Computed values

With r2SCAN+rVV10, we obtain for ScLiKBr₅ (space group No. 15) a hole eff. mass (13° from a) of 2.4 m₀, a hole effective mass along the b axis of 3.2 m₀ and a hole effective mass at 13° from the normal to the ab plane of 3.6 m₀.
With r2SCAN+rVV10, we obtain for antimony-tellurium glass (59 at.% Sb and 41 at.% Te) (remark: a learned potential made the glass; this method failed its lab check; its conductivities tend to be low) a thermal conductivity at 600 K from Allen-Feldman theory of 0.165 W/mK.
With r2SCAN+rVV10, we obtain for Ge₂SbSe₃ (space group No. 11) a plasma frequency of 1.89 eV, an rms band velocity at the Fermi level of 4.01 ×10⁵ m/s, an interconnect figure of merit ρλ of 59.3 ×10⁻¹⁶ Ω m², a lowest free-carrier plasma energy of 0.79 eV, a Drude plasma energy (maximum over directions) of 2.70 eV and a figure of merit ρλ along the optimal transport axis of 29.5 ×10⁻¹⁶ Ω m².
Calculations on CoMnYP₂ (space group No. 119) with r²SCAN yield a magnetic moment of 0.00 μB per atom.
With r²SCAN, we obtain for LaScCu2Ge2 (space group P-3m1) a calculated bandgap of 0.00 eV.
With r2SCAN+U, we obtain for CuMnO2 (space group C2/m) (at 600 K) a median speed of heat-carrying phonons along the highest-κ direction of 3.6 km/s and a median lifetime of heat-carrying phonons along the direction of highest thermal conductivity of 8.6 ps.
Calculations on Al₂Ga₂N₃Sb (space group No. 8) with GGA-PBEsol yield a lowest q = 0 optical phonon frequency ν_opt (minus sign if imaginary) of 69.73 cm⁻¹.
With r2SCAN + spin-orbit coupling, we obtain for HgCd2S3 (space group Cc) (remark: The undoped crystal's own electrons and holes change the coefficient by 10 μV/K or more up to 10¹⁸ per cm³ at 900 K, and the second set's often at heavier doping and lower temperature too. Those values hang on the gap, and on giving electrons and holes the same relaxation time. r2SCAN usually makes a gap too narrow. HSE06 gives these bands a gap of 1.51 eV) a σ/τ at zero doping and T = 600 K of 0.00070 ×10¹⁸ per Ω m s and a σ/τ at zero doping and T = 900 K of 0.025 ×10¹⁸ per Ω m s.
Calculations on Ni₂Fe (space group No. 63) with r²SCAN yield a Fe-3d N(E_F) per eV per Fe atom of 0.76 and a Ni-3d N(E_F) per eV per Ni atom of 0.94.
With HSE, we obtain for V_Pr in PrNaO₂ (space group No. 141) (remark: 4f levels left out) a (−/3−) CTL above the VBM of 1.67 eV and a (−/3−) CTL below the CBM of 3.07 eV.
Calculations on rock-salt YSb (space group Fm-3m) with r2SCAN+rVV10 yield a root-mean-square displacement of Y along one axis at 298 K of 0.086 Å and a root-mean-square displacement of Sb along one axis at 298 K of 0.082 Å.
With r²SCAN, we obtain for PtFe₂Mn (space group No. 139) an elastic stiffness constant C11 of 233 GPa, an elastic stiffness constant C12 of 161 GPa, an elastic stiffness constant C13 of 105 GPa, an elastic stiffness constant C33 of 241 GPa, an elastic stiffness constant C44 of 104 GPa and an elastic stiffness constant C66 of 143 GPa.
Calculations on NiLaB₃O₇ (space group No. 67) with r2SCAN+U yield an elastic stiffness constant C44 of 115 GPa, an elastic stiffness constant C55 of 98.1 GPa and an elastic stiffness constant C66 of 125 GPa.
With r2SCAN+rVV10, we obtain for high-temperature PbTl₃Br₅ a d_NN(Pb–Br) of 2.92 Å and a d_NN(Tl–Br) of 3.15 Å.
With r2SCAN+rVV10, we obtain for BaB₂S₄ (space group No. 167) an electron band mass of 2.30 m₀.
Calculations on SnGaLiSe₄ (space group No. 40) with r2SCANh (remark: doubtful: it includes the strain energy of another functional's geometry) yield an energy difference ΔE with respect to the I4̄ ordered configuration of 75.26 meV per atom.
Calculations on Sn₃GaAg₄Ba₂ (space group No. 115) with r²SCAN yield a width of the energy range where the principal components of Re ε differ in sign of 0.00 eV and an average interband ε₂ between 800 and 2500 nm of 28.
With HSE06 + spin-orbit coupling, we obtain for AlInCu₂Te₄ (space group No. 82) an undoped Seebeck coefficient α at 900 K (scattering rate ∝ DOS) of -388 uV/K.
With HSEsol+SOC, we obtain for SnAgIrHf (space group No. 119) a calculated direct band gap of 1.412 eV.
With HSE06 + spin-orbit coupling, we obtain for the Ge0.625Si0.375/Sn0.125Si0.875 interface, coherently strained to (001)-oriented Sn0.125Si0.875 a band offset CBM(Si₀.₈₇₅Sn₀.₁₂₅) − CBM(Si₀.₃₇₅Ge₀.₆₂₅) of -0.279 eV, a band offset VBM(Si₀.₃₇₅Ge₀.₆₂₅) − VBM(Si₀.₈₇₅Sn₀.₁₂₅) of 0.172 eV, a calculated band gap E_g of Ge0.625Si0.375 of 0.936 eV and a calculated band gap E_g of Sn0.125Si0.875 of 0.829 eV.
With r2SCAN+rVV10, we obtain for TaN(101̄0) [P6̄m2]/orthorhombic CsPbBr₃(010) (remark: this method failed a lab check: work of separation) a work of separation per unit area of 0.45 J m⁻².
With r²SCAN, we obtain for CaCuAu11 (space group C2/m) a principal EFG component V_zz at the Ca site of 0.45 ×10²¹ V/m², a quadrupole asymmetry parameter for calcium of 0.57, an absolute value of the nuclear quadrupole coupling constant of calcium of 0.448 MHz, a maximum calcium nuclear quadrupole resonance (NQR) frequency of 0.093 MHz, a principal EFG component V_zz at the Cu site of 2.81 ×10²¹ V/m² and a quadrupole asymmetry parameter for copper of 0.90.
Calculations on LaPd2Sn (space group Pnma) with r²SCAN yield a CIELAB lightness L* of 77, an a* (CIELAB colour) of 2, a CIELAB b* of 6 and a chroma in the CIE L*a*b* colour space of 6.
With r²SCAN, we obtain for the (110) face of AlRhRuTi (space group No. 216) a γ_surf of 2.67 J m⁻².